## Ba₄Pt₃O₉ (P1)
DFT-r2SCAN results
hole mass (at 3° from a): 5.3 m_e
hole mass (at 11° from the normal to the ab plane): 31 m_e

## SrMgPH (R3̄m)
DFT-r2SCAN results
hole mass (in the ab plane): 0.97 m_e
hole mass (along c): 0.83 m_e

## YCuS₂ (P2/m)
DFT-r2SCAN results
hole mass (at 14° from [10−1]): 0.96 m_e
hole mass (at 19° from [101]): 1.0 m_e
hole mass (along b): 1.1 m_e

## CsIn₅S₈ (C2/m)
DFT-r2SCAN results
hole mass (at 23° from [10−1]): 0.81 m_e
hole mass (along b): 1.6 m_e
hole mass (at 16° from [101]): 3.3 m_e

## C₂₂H₂₂Ag₂N₈O₆S₂ (P1̄)
r²SCAN+rVV10 results
hole mass (at 8° from b): 7.7 m_e
hole mass (at 7° from the normal to the ab plane): 16 m_e
hole mass (at 5° from the normal to the bc plane): 43 m_e

## InSb(P₂O₇)₂ (Pna2₁)
DFT-r2SCAN results
hole mass (along a): 6.9 m_e
hole mass (along b): 29 m_e

## C₈H₈Cl₂N₄ (P1̄)
r²SCAN+rVV10 results
hole mass (at 20° from the normal to the ac plane): 2.3 m_e
hole mass (at 6° from a): 3.6 m_e
hole mass (normal to the ab plane): 7.2 m_e

## C10H10Cl2N6O (P-1)
r²SCAN+rVV10 results
hole mass (at 26° from [110]): 18 m_e
hole mass (at 10° from [01−1]): 23 m_e

## Ba₂Sr(PO₄)₂ (R3̄m)
DFT-r2SCAN results
hole mass (in the ab plane): 4.6 m_e
hole mass (along c): 1.8 m_e

## C₂H₉N₉O (P1̄)
r²SCAN+rVV10 results
hole mass (at 2° from [1−10]): 7.7 m_e

## Ba₃InP₃ (Cmce)
r²SCAN+rVV10 results
hole mass (along c): 0.64 m_e
hole mass (along b): 0.99 m_e
hole mass (along a): 4.6 m_e

## Ag₂Cu₃F₈ (C2/m)
DFT-r2SCAN results
hole mass (at 19° from [10−1]): 1.0 m_e
hole mass (along b): 4.6 m_e
hole mass (at 14° from [101]): 26 m_e

## bayerite aluminium hydroxide (P2₁/c)
r²SCAN+rVV10 results
hole mass (along [101]): 5.2 m_e
hole mass (along b): 9.6 m_e
hole mass (at 3° from [10−1]): 10 m_e

## C4H4ClCuN2S (P-1)
r²SCAN+rVV10 results
hole mass (at 10° from b): 17 m_e
hole mass (at 18° from the normal to the bc plane): 29 m_e

## CsSc(HPO₄)₂ (P2₁/c)
DFT-r2SCAN results
hole mass (along a): 2.9 m_e
hole mass (normal to the ab plane): 24 m_e
hole mass (along b): 28 m_e

## Ba3WO6 (P21/c)
DFT-r2SCAN results
hole mass (along b): 3.8 m_e
hole mass (at 14° from the normal to the ab plane): 5.1 m_e
hole mass (at 14° from a): 8.6 m_e

## LuTaO₄ (lutetium tantalate) (P2₁/c)
DFT-r2SCAN results
hole mass (along b): 1.2 m_e
hole mass (at 6° from the normal to the bc plane): 4.2 m_e
hole mass (at 6° from c): 9.6 m_e

## CsNiInF6 (Imma)
r²SCAN+U results
hole mass (along a): 1.8 m_e

## Cs₂Y₂Te₃Se (P3m1)
r²SCAN+rVV10 results
hole mass (in the ab plane): 0.42 m_e

## Cs₃Ba₄(CO₃)₃F₅ (P6₃mc)
DFT-r2SCAN results
hole mass (along c): 39 m_e

## AmBrF (P4/nmm)
DFT-r2SCAN results
hole mass (in the ab plane): 28 m_e

## Cs₂SrBr₃Cl (Immm)
r²SCAN+rVV10 results
hole mass (along b): 4.4 m_e
hole mass (along c): 4.6 m_e
hole mass (along a): 10 m_e

## Cs₃Tl₃CdCl₈ (R3̄m)
r²SCAN+rVV10 results
hole mass (in the ab plane): 2.7 m_e
hole mass (along c): 1.6 m_e

## Na₂YSbTe₄ (P2/m)
r²SCAN+rVV10 results
hole mass (at 11° from a): 0.17 m_e
hole mass (at 11° from the normal to the ab plane): 0.75 m_e
hole mass (along b): 0.89 m_e